Computed values

TaFeRu2 (Fm-3m, #225) was studied in DFT (r2SCAN), where its shear modulus equals 122 GPa, its Young's modulus equals 315 GPa, its Poisson ratio equals 0.29, its density equals 12.5 g/cm³, its hydrostatic bulk modulus equals 254 GPa and its universal anisotropy index equals 0.00.
Within r²SCAN+rVV10, Cs2SiSe4 (C2/m, #12) (absolute temperature 300 K) is found to have a lattice thermal conductivity of 0.54 W/(m K), an isotopically pure lattice thermal conductivity of 0.54 W/(m K), a lattice thermal conductivity in 100 nm grains of 0.46 W/(m K), a lattice thermal diffusivity of 0.49 mm²/s, an isochoric heat capacity of 1.11 MJ/(m³ K) and a heat capacity weighted anharmonic linewidth percent of frequency of 3.7.
Within DFT (r2SCAN), ZrSi2 (Pnma) is found to have a states at the Fermi level of 0.13 per eV per atom.
MgZnAl (I4mm, #107) was studied in DFT (r2SCAN), where its resistivity times mean free path, ρλ (in the basal plane) equals 8.147 10⁻¹⁶ Ω m² and its resistivity times mean free path, ρλ (along c) equals 8.555 10⁻¹⁶ Ω m².